Computed values

Q: What does r2SCAN give for the (110) surface of Fe4ZnGa in C2/m (14.0 Å film)?
A: The work function is 3.82 eV.

Q: What does HSE06 give for the (10-10) surface of MgYRh in P-62m (18.8 Å film)?
A: The work function is 2.94 eV.

Q: What does r2SCAN give for the (100) surface plane of D03 CoFe₃ (outermost layer FeCo, subsurface 2 Fe)?
A: The work function is 3.68 eV.

Task: estimate the LDA result for the (112̄0) surface plane of In₂AgSr in R3̄m (9.3 Å film).
Answer: work function 3.91 eV

Task: estimate the r2SCAN result for the (011) surface plane of Cu₃YbBa₂O₇ in Pmmm (outermost layer half a layer of Ba, subsurface O).
Answer: work function 4.08 eV